Computed values

- MnOsPtGa (F4̄3m): PET-OMat-S (machine-learned potential) (remark: not the ground state) unit cell volume (Z = 4) 229.7 Å³
- LuCoO3 perovskite (Pnma): PBE+U volume of the unit cell (Z = 4) 201.0 Å³, volume per atom 10.05 Å³